DFT results

At the r2SCAN+rVV10 level, Pt2SnSiSe2 [P21, no. 4] (temperature: 300) shows a maximum directional lattice thermal conductivity at 300 K from the Boltzmann transport equation with r2SCAN of 12.68 W/mK, a κ_L (avg., isotopically pure, 300 K, r2SCAN-BTE) of 11.24 W/mK, a proportion of heat-carrying phonon scattering due to four-phonon interactions in an r2SCAN BTE calculation at 300 K of 2.6 %, a phonon mean free path at 50% cumulative lattice thermal conductivity at 300 K (BTE, r2SCAN) of 140.5 nm, a r2SCAN phonon thermal conductivity in the a direction at 300 K from Boltzmann transport theory of 9.42 W/mK and a BTE-calculated b-direction phonon thermal conductivity κ_ph at 300 K in r2SCAN of 12.68 W/mK.
According to DFT-r2SCAN, Zn2Ge3O8 [C2/m] (temperature: 300) has a maximum directional lattice thermal conductivity at 300 K from the Boltzmann transport equation with r2SCAN of 17.04 W/mK, a κ_L (avg., isotopically pure, 300 K, r2SCAN-BTE) of 14.26 W/mK, a proportion of heat-carrying phonon scattering due to four-phonon interactions in an r2SCAN BTE calculation at 300 K of 4.6 %, a phonon mean free path at 50% cumulative lattice thermal conductivity at 300 K (BTE, r2SCAN) of 99.2 nm, a r2SCAN phonon thermal conductivity in the a direction at 300 K from Boltzmann transport theory of 12.15 W/mK and a BTE-calculated b-direction phonon thermal conductivity κ_ph at 300 K in r2SCAN of 13.93 W/mK.
According to r2SCAN+rVV10, BaSrMgAs2 [Cmc21, no. 36] has a maximum directional lattice thermal conductivity at 300 K from the Boltzmann transport equation with r2SCAN of 3.27 W/mK.
At the DFT-r2SCAN level, Mg2AlF7 [C2/m, no. 12] (temperature: 300, grain: 20) shows a maximum directional lattice thermal conductivity at 300 K from the Boltzmann transport equation with r2SCAN of 12.06 W/mK, a κ_L (avg., isotopically pure, 300 K, r2SCAN-BTE) of 7.58 W/mK, a proportion of heat-carrying phonon scattering due to four-phonon interactions in an r2SCAN BTE calculation at 300 K of 10.7 %, a phonon mean free path at 50% cumulative lattice thermal conductivity at 300 K (BTE, r2SCAN) of 20.1 nm, a r2SCAN phonon thermal conductivity in the a direction at 300 K from Boltzmann transport theory of 3.48 W/mK and a BTE-calculated b-direction phonon thermal conductivity κ_ph at 300 K in r2SCAN of 12.06 W/mK.
According to r2SCAN+rVV10, CdTe (cadmium(II) telluride) (temperature: 300) has a maximum directional lattice thermal conductivity at 300 K from the Boltzmann transport equation with r2SCAN of 5.51 W/mK, a κ_L (avg., isotopically pure, 300 K, r2SCAN-BTE) of 5.65 W/mK, a proportion of heat-carrying phonon scattering due to four-phonon interactions in an r2SCAN BTE calculation at 300 K of 35.7 %, a phonon mean free path at 50% cumulative lattice thermal conductivity at 300 K (BTE, r2SCAN) of 155.0 nm, a r2SCAN phonon thermal conductivity in the a direction at 300 K from Boltzmann transport theory of 5.51 W/mK and a BTE-calculated b-direction phonon thermal conductivity κ_ph at 300 K in r2SCAN of 5.51 W/mK. In the lab, it shows a thermal conductivity of 6 W/(m K) (zincblende).
According to DFT-r2SCAN, Na6OTe2 [P-3m1, no. 164] has a maximum directional lattice thermal conductivity at 300 K from the Boltzmann transport equation with r2SCAN of 1.18 W/mK.